First-principles data

UNi2Ru [P4/mmm] by DFT (r2SCAN) -> theoretical E$_g$^SOC 0.00 eV
SrAu2Al4 [Pnma] by DFT (r2SCAN) -> theoretical E$_g$^SOC 0.00 eV